DFT results

DyTiSi [P4/nmm] by r2SCAN (remark: doubtful) => unit-cell volume (6 atoms) 125.3 Å³
Zr2N2Te [Immm] by PET-OMAD-S (machine-learned potential) => cell volume V 192.0 Å³, number of atoms in the cell 10, volume per atom 19.20 Å³
Ga3AlSbAs3 [Pmm2] by GFN1-xTB (tight binding) => conventional cell volume 196.3 Å³, number of atoms in the cell 8, volume per atom 24.54 Å³
Au2InGaO4 [C2/m] by PBEsol => cell volume (16 atoms) 212.0 Å³
FeZrTe [F-43m] by r2SCAN => unit cell volume 222.1 Å³, number of atoms in the cell 12
BaPdHfSe3 [Cmcm] by r2SCAN => unit cell volume 577.2 Å³, number of atoms in the cell 24
Pt4Cu3 [P63/mmc] by r2SCAN => cell volume V 194.6 Å³, number of formula units Z 2
B27 TiSi by LDA => cell volume 113.2 Å³, number of formula units Z 4